Simulation summary

compound, space group, system, theory, result
scandium indium selenide ScInSe2, R-3m, carriers: both, DFT-HSE06, effective mass m* of electrons along the axis of smallest mass from the HSE06 hybrid functional 0.74 m_0; HSE06 electron effective mass along the heaviest direction 0.98 m_0; assured conduction-band density of states effective mass at the HSE06 level 1.92 m_0; HSE06 Fermi surface complexity factor for electrons 3.2; assured Fermi surface complexity factor for electrons from HSE06 3.2; smallest HSE06-calculated vertical energy difference between the electron band and the next band near the CB edge 0.18 eV
chalcopyrite AlAgSe2, -, carriers: both, DFT-HSE06, effective mass m* of electrons along the axis of smallest mass from the HSE06 hybrid functional 0.17 m_0; HSE06 electron effective mass along the heaviest direction 0.18 m_0; electron density-of-states effective mass (HSE06) 0.17 m_0; assured conduction-band density of states effective mass at the HSE06 level 0.17 m_0; HSE06 Fermi surface complexity factor for electrons 1; assured Fermi surface complexity factor for electrons from HSE06 1